compound; symmetry; case; functional; result
BaLaCuO4; I4mm; -; PBEsol+D3(BJ); DOS near E_F (about ±0.2 eV) 0.278 states/eV per atom
Gd2TeO6; P212121; -; r²SCAN; separation of the two highest valence bands in the VBM spin channel 0.00 eV
Sr2EuCu2GaO7; Ima2; at 600 K; r²SCAN; "upper cut-off frequency enclosing 50% of the integrated spectral thermal conductivity κ(ω) for 100 nm grains 71 cm-1; upper cut-off frequency enclosing 90% of the integrated spectral thermal conductivity κ(ω) for 100 nm grains 386 cm-1"
BaCdAsF; P4/nmm; -; r²SCAN shifted to the HSE06 gap; "computed offset of the absorption onset above the band gap 0.36 eV; optical absorption edge at 10 μm⁻¹ (direct transitions only) 2.69 eV; optical absorption coefficient for vertical transitions at a wavelength of 589 nm 2.1 per μm; ideal solar cell efficiency η (thickness L = 0.5 μm, direct absorption) 17.5 %"